At the r2SCAN level, ScZnAl (space group Imma) shows an interband ε2 at 0.5 eV of 61, an interband ε2 at 0.75 eV of 36, an interband ε2 at 1 eV of 24, an interband ε2 at 1.25 eV of 17, an interband ε2 at 1.5 eV of 21 and an interband ε2 at 2 eV of 15. At the r2SCAN level, Mg₃HfPt₁₂ (space group P4/mmm) shows an interband ε2 at 0.5 eV of 62, an interband ε2 at 0.75 eV of 47, an interband ε2 at 1 eV of 34, an interband ε2 at 1.25 eV of 30, an interband ε2 at 1.5 eV of 27 and an interband ε2 at 2 eV of 26. According to r2SCAN, BaN2 (space group I4/mmm) has an interband ε2 at 0.5 eV of 0.03, an interband ε2 at 0.75 eV of 2.6, an interband ε2 at 1 eV of 7.6, an interband ε2 at 1.25 eV of 30, an interband ε2 at 1.5 eV of 29 and an interband ε2 at 2 eV of 7.3. At the r2SCAN level, TiFe4Si2 (space group P42/mnm) shows an interband ε2 at 3 eV of 13 and an interband ε2 at 5 eV of 7.6. At the r2SCAN level, La₄Sn₂C (space group I4/mmm) shows an interband ε2 at 3 eV of 10 and an interband ε2 at 5 eV of 8.3. According to r2SCAN, MgNbCoIr (space group F4̄3m) has an interband ε2 at 3 eV of 28 and an interband ε2 at 5 eV of 11. According to r2SCAN, LaCu2Sn (space group Pmmn) has an interband ε2 at 3 eV of 12 and an interband ε2 at 5 eV of 9.0. According to r2SCAN, Ca₂Pt₂Sb (space group C2/c) has an interband ε2 at 3 eV of 11 and an interband ε2 at 5 eV of 7.5. According to r2SCAN, Pd₂CuAg (space group P4/mmm) has an interband ε2 at 3 eV of 10 and an interband ε2 at 5 eV of 5.1. According to r2SCAN, La2ZnSi (space group Fm-3m) has an interband ε2 at 3 eV of 11 and an interband ε2 at 5 eV of 5.4. At the r2SCAN level, Mn₆CoNi (space group P4/mmm) shows an interband ε2 at 3 eV of 19 and an interband ε2 at 5 eV of 7.3. According to r2SCAN, Pd₁₄InTe (space group P4/mmm) has an interband ε2 at 3 eV of 11 and an interband ε2 at 5 eV of 5.5. According to r2SCAN, CaScB₄ (space group P6/mmm) has an interband ε2 at 0.5 eV of 1.7, an interband ε2 at 0.75 eV of 20, an interband ε2 at 1 eV of 21, an interband ε2 at 1.25 eV of 9.8, an interband ε2 at 1.5 eV of 7.3 and an interband ε2 at 2 eV of 7.0. According to r2SCAN, Fe₂Pt₃Au (space group P4/mmm) has an interband ε2 at 3 eV of 14 and an interband ε2 at 5 eV of 6.1. According to r2SCAN, Co₂Pt (space group Immm) has an interband ε2 at 0.5 eV of 79, an interband ε2 at 0.75 eV of 61, an interband ε2 at 1 eV of 50, an interband ε2 at 1.25 eV of 33, an interband ε2 at 1.5 eV of 29 and an interband ε2 at 2 eV of 23. At the r2SCAN level, MgPd6Au5 (space group Cmmm) shows an interband ε2 at 0.5 eV of 31, an interband ε2 at 0.75 eV of 26, an interband ε2 at 1 eV of 30, an interband ε2 at 1.25 eV of 31, an interband ε2 at 1.5 eV of 29 and an interband ε2 at 2 eV of 17. At the r2SCAN level, SrMg₂Pt₃ (space group P6/mmm) shows an interband ε2 at 0.5 eV of 21, an interband ε2 at 0.75 eV of 25, an interband ε2 at 1 eV of 36, an interband ε2 at 1.25 eV of 21, an interband ε2 at 1.5 eV of 14 and an interband ε2 at 2 eV of 14. At the r2SCAN level, Mg6Au5In (space group Immm) shows an interband ε2 at 0.5 eV of 91, an interband ε2 at 0.75 eV of 40, an interband ε2 at 1 eV of 37, an interband ε2 at 1.25 eV of 43, an interband ε2 at 1.5 eV of 34 and an interband ε2 at 2 eV of 11. According to r2SCAN, YMg₄Au₅ (space group P4/mmm) has an interband ε2 at 0.5 eV of 96, an interband ε2 at 0.75 eV of 36, an interband ε2 at 1 eV of 23, an interband ε2 at 1.25 eV of 22, an interband ε2 at 1.5 eV of 20 and an interband ε2 at 2 eV of 14. At the r2SCAN level, Pt2NiIn (space group P4/mmm) shows an interband ε2 at 0.5 eV of 29, an interband ε2 at 0.75 eV of 58, an interband ε2 at 1 eV of 52, an interband ε2 at 1.25 eV of 33, an interband ε2 at 1.5 eV of 37 and an interband ε2 at 2 eV of 26. At the r2SCAN level, SrMn2Si2 (space group I4/mmm) shows an interband ε2 at 3 eV of 13 and an interband ε2 at 5 eV of 8.3. According to r2SCAN, ScTiP₂ (space group R3̄m) has an interband ε2 at 3 eV of 13 and an interband ε2 at 5 eV of 9.9. At the r2SCAN level, Y2Ir4Ga3Sn (space group P-4m2) shows an interband ε2 at 0.5 eV of 59, an interband ε2 at 0.75 eV of 46, an interband ε2 at 1 eV of 32, an interband ε2 at 1.25 eV of 18, an interband ε2 at 1.5 eV of 22 and an interband ε2 at 2 eV of 20. At the r2SCAN level, Nb₆WAl (space group Amm2) shows an interband ε2 at 0.5 eV of 109, an interband ε2 at 0.75 eV of 72, an interband ε2 at 1 eV of 62, an interband ε2 at 1.25 eV of 53, an interband ε2 at 1.5 eV of 46 and an interband ε2 at 2 eV of 28.